Computed values

| crystal | functional | remark | result |
|---|---|---|---|
| TaS2(0001)/ZnSnF6(01-12) | r2SCAN+rVV10 | this method failed a lab check: work of separation | interface separation energy 0.180 J m⁻² |
| YVO4(100)/Sb2Te3(0001) | r2SCAN+rVV10 | - | interface separation energy 0.30 J m⁻²; shortest interatomic distance across the interface 3.11 Å; interface dipole Δ 0.11 eV |
| Sn(100)/Mo2C(101) (ζ-Fe2N structure) | r2SCAN+rVV10 | - | work of interfacial separation per unit area 2.42 J m⁻²; work of adhesion (lesser of the work of separation and twice the metal surface energy) 1.19 J m⁻²; Young contact angle θY 0 °; equilibrium interfacial distance d0 1.87 Å |
| orthorhombic BaTiO3(100)/Sr2ZnN2(001) | r2SCAN+rVV10 | - | interface separation energy 3.64 J m⁻²; shortest interatomic distance across the interface 1.90 Å |
| Pnma Mg2SiO4(100) on I41/amd TbPO4(110) | r2SCAN+rVV10 | - | interface separation energy 0.822 J m⁻²; shortest interatomic distance across the interface 1.92 Å; interface dipole Δ -1.61 eV |
| LaScO3(100)/YNiSb(110) | r2SCAN+rVV10 | - | interface separation energy 1.17 J m⁻²; shortest interatomic distance across the interface 2.15 Å; interface dipole Δ -0.55 eV |
| P21/m HfTe3(001) on Fd-3m Ge(100) | r2SCAN+rVV10 | this method failed a lab check: work of separation | interface separation energy 0.73 J m⁻² |
| YScO3(001)/SnO2(100) | r2SCAN+rVV10 | - | interface separation energy 2.91 J m⁻²; shortest interatomic distance across the interface 1.99 Å; interface dipole Δ -2.70 eV |
| AlGa3N4(010) [wurtzite (11-20)]/AlN(11-20) | r2SCAN+rVV10 | - | interface separation energy 5.17 J m⁻²; shortest interatomic distance across the interface 1.87 Å; interface dipole Δ 0.341 eV |
| Fm-3m RbF(100) on F-43m BP(100) | r2SCAN+rVV10 | - | interface separation energy 0.18 J m⁻²; shortest interatomic distance across the interface 2.96 Å |
| R-3 CaPtF6(01-12) on I4/mmm SrO2(001) | r2SCAN+rVV10 | - | interface separation energy 0.30 J m⁻²; shortest interatomic distance across the interface 2.56 Å; interface dipole Δ 0.53 eV |
| Ba3In2O6(001)/LaP(100) | r2SCAN+rVV10 | - | interface separation energy 1.68 J m⁻²; shortest interatomic distance across the interface 2.37 Å; interface dipole Δ -0.89 eV |
| MgCN2(11-20)/CaPtF6(10-11) | r2SCAN+rVV10 | - | interface separation energy 0.852 J m⁻²; shortest interatomic distance across the interface 2.03 Å; interface dipole Δ 0.0202 eV |
| Fm-3m NbN(100) on I222 Ag2BaSnS4(001) | r2SCAN+rVV10 | this method failed a lab check: work of separation | interface separation energy 0.821 J m⁻² |
| Co(0001) on ZnF2(110) (rutile structure) | r2SCAN+rVV10 | this method failed a lab check: a work of adhesion's change between two substrates | work of interfacial separation per unit area 0.80 J m⁻²; work of adhesion (lesser of the work of separation and twice the metal surface energy) 0.80 J m⁻²; Young contact angle θY 133 ° |
| YB2(10-10)/Sb2Te3(0001) | r2SCAN+rVV10 | this method failed a lab check: work of separation | interface separation energy 1.78 J m⁻² |